First-principles data

We ran r²SCAN+rVV10 on the Ca-Ga-Bi compound CaGa2Bi2 (R-3m) and found that its interband threshold energy E_ib is 0.31 eV, its total solar absorptance of an opaque surface is 54 %, its VLT (10 nm film) is 20 %, its energy width ΔE of the hyperbolic window is 0.00 eV and its average interband contribution to Im(ε) in the 800–2500 nm range is 6.9. We ran r²SCAN+U on Rb3NaMn2O8 (P-3m1) and found that its local magnetic moment on Mn is 0.81 μB.